compound  space group  method  density of states at the Fermi level [per eV per atom]
tetragonal Mo1 Nb1 Rh1 Ta1  P4mm, no. 99  r2SCAN  0.74
monoclinic Cu4 La11 Si6  C2/m, no. 12  r2SCAN  0.51
trigonal Cd1 O6 Pt1 Sb1  P-31c, no. 163  r2SCAN  0.41
hexagonal Co2 Y1  P6/mmm, no. 191  r2SCAN  0.26
rhombohedral Cu3 F12 K2 Mg1  R-3m, no. 166  r2SCAN  0.24
orthorhombic Ag1 Sn1  Cmcm, no. 63  r2SCAN  0.35
tetragonal Ga1 In6 Mg1  P4/mmm, no. 123  r2SCAN  0.34
hexagonal C1 Hf1 Se1 Zr1  P-6m2, no. 187  r2SCAN  0.16